| crystal | symmetry | method | result |
|---|---|---|---|
| antiperovskite Ti3AlC | - | optB88-vdW | conventional cell volume 72.74 Å³; number of formula units Z 1 |
| V5Pb | Cmmm | HSE06 | conventional cell volume (12 atoms) 175.3 Å³ |
| LaScO3 | R-3 | r²SCAN+D3(BJ) | conventional cell volume (hexagonal axes) 426.7 Å³; number of formula units Z 6 |
| Cd4ZnS5 | I-4 | HSE06 | conventional cell volume 485.2 Å³; number of formula units Z 2 |